V2AlC (R3m) | PET-OMAD-S (machine-learned potential) | lowest optical phonon at the zone centre (negative if imaginary): 189.3 cm⁻¹